DFT results

[r2SCAN+rVV10] PaNa3I6Br2 (space group C2/m): band centre from the valence band top (filled shells, Br 4p) = -0.64 eV
[r2SCAN+U+rVV10] TiGaCs2I6 (space group Immm): band centre from the valence band top (filled shells, Ti 3d) = -1.70 eV, electrons per atom (filled shells, I 5p) = 5.4, band centre from the valence band top (filled shells, I 5p) = -1.88 eV
[r2SCAN+rVV10] UCu2I8 (space group C2/m): band centre from the valence band top (filled shells, I 5p) = -2.32 eV
[r2SCAN+rVV10] CdInCl3 (space group Pnma): band centre from the valence band top (filled shells, Cl 3p) = -3.08 eV
[r2SCAN] ZrPd3Rb2S6 (space group Fmmm): band centre from the valence band top (filled shells, S 3p) = -2.75 eV
[r2SCAN+rVV10] PaCa2Na3Te6 (space group C2/m): band centre from the valence band top (filled shells, Te 5p) = -1.25 eV
[r2SCAN+U] MgCeKBr6 (space group P-31c): band centre from the valence band top (filled shells, Br 4p) = -2.33 eV
[r2SCAN] Na2Rh2US6 (space group C2/m): band centre from the valence band top (filled shells, S 3p) = -3.58 eV
[r2SCAN+rVV10] Ga2BaI8 (space group C2/m): band centre from the valence band top (filled shells, I 5p) = -1.33 eV
[r2SCAN+rVV10] Sn3Fr2Te5 (space group C2/m): band centre from the valence band top (filled shells, Te 5p) = -2.05 eV